At the r2SCAN level, NbCoRh in No. 46 shows an average Bader charge of Nb of 1.22 e, an average Bader charge of Co of -0.43 e and an average Bader charge of Rh of -0.79 e. According to HSE06, NaYO₂ in No. 15 has a formation enthalpy of -2.9 eV atom⁻¹. According to r2SCAN, K5BaH7 in Cmcm has an effective mass of electrons of 0.73 m_e. At the r2SCAN level, Y2Mg3Au2 in C2/m shows a principal component of the electric field gradient at the yttrium site of 3.07 ×10²¹ V/m² and an asymmetry parameter of the electric field gradient at Y of 0.69. At the r2SCAN+rVV10 level, the (100) surface of Zr2O(PO4)2 in Cmce shows a surface energy of 0.7 J/m^2. At the r2SCAN+rVV10 level, the AlAs (110)/KMgH₃ (110) interface shows a work of interfacial separation of 1.25 J/m^2, a shortest nearest-neighbor distance across the interface of 1.69 angstrom and a dipole potential step across the interface of 1.46 eV. At the PBEsol level, Li3SbSe3S in Cm shows a lowest optical-branch frequency at the BZ center (negative for an imaginary mode) of 51.64 cm^-1. According to r2SCAN, LaRhB in C2/m has a ρ of 7.88 g cm⁻³, a ΔE vs. competing phases of 530 meV atom⁻¹, a cohesive energy of 5.41 eV atom⁻¹ and a N(EF) of 0.44 per eV per atom. According to r2SCAN, NbNi₅ in No. 216 (pressure: 2 GPa) (remark: without LO-TO splitting) has an ω_max(Γ) of 460 cm^-1. At the r2SCAN level, Hf4InAl in C2/m shows a single-crystal elastic constant C44 of 79.8 GPa, a single-crystal elastic constant C55 of 64.6 GPa, a single-crystal elastic constant C66 of 62.1 GPa, a single-crystal elastic constant C15 of -41.7 GPa, a single-crystal elastic constant C25 of -13.1 GPa and a single-crystal elastic constant C35 of 41.0 GPa. According to PET-OMAD-S (machine-learned potential), a neutral Ta interstitial in K3Ta2PbO9 in P-3m1 (30-atom cell, from the pure elements) has a ΔEf of -5.1 eV. According to r2SCAN, Tl2Mg(SO4)2·6H2O in P21/c has a bulk modulus B of 27.0 GPa. At the r2SCAN with HSE06 band edges level, BaSi deposited on Si (110), with La segregated at the interface (remark: this method failed its lab check) shows a φBn of 0.51 eV and a φBp of 0.61 eV. At the LDA level, a sheet of Zr₂TiSn₂Se₁₀ in No. 12 (1L) shows a calculated band gap of 0.2 eV. At the r2SCAN level, Ni₃Ir₃Ga₂ in No. 47 shows a single-crystal elastic constant C44 of 151 GPa, a single-crystal elastic constant C55 of 150 GPa and a single-crystal elastic constant C66 of 16.3 GPa. According to HSE06, HoAgSn in No. 186 has a σ/τ (undoped, 300 K) of 88 ×10¹⁸ per Ω m s, a σ/τ (undoped, 600 K) of 88 ×10¹⁸ per Ω m s and a σ/τ (undoped, 900 K) of 89 ×10¹⁸ per Ω m s. At the r2SCAN level, a (102)-oriented surface of ordered Ta₀.₅Nb₀.₅Mn in No. 123 (top layer TaNbMn₂, then TaNbMn₂) shows a tensile surface stress τ averaged over in-plane directions of 3.8 N/m. According to MACE-MPA-0 (machine-learned potential), Ir₄P₄Te₃S in No. 146 (under biaxial strain of +3% in the (0001) plane) has a lowest optical-branch frequency at the BZ center (negative for an imaginary mode) of 93.52 cm^-1. At the HSE06 level, a (110) film of PdSn (around 10 Å in thickness) shows a calculated band gap of 0.0 eV. At the r2SCAN level, ZrNiPtZn in I-4m2 shows a single-crystal elastic constant C11 of 178 GPa, a single-crystal elastic constant C12 of 147 GPa, a single-crystal elastic constant C13 of 163 GPa, a single-crystal elastic constant C33 of 237 GPa, a single-crystal elastic constant C44 of 71.9 GPa and a single-crystal elastic constant C66 of 76.5 GPa. According to r2SCAN, double perovskite Ca₂MgIrO₆ has a formation enthalpy of -2.3 eV atom⁻¹. At the PBEsol level, CoNiS3 in R-3 shows a formation enthalpy of -0.5 eV atom⁻¹. According to r2SCAN, Y2MnGe3 in Pmm2 has a rigidity modulus of 42.8 GPa, a modulus of elasticity in tension of 109 GPa, a Poisson's ratio σ of 0.27, a ρ of 5.97 g cm⁻³, a bulk modulus B of 77.5 GPa and a universal anisotropy of 0.27. At the HSE03 level, TaAsP in No. 129 shows a calculated band gap of 0.0 eV.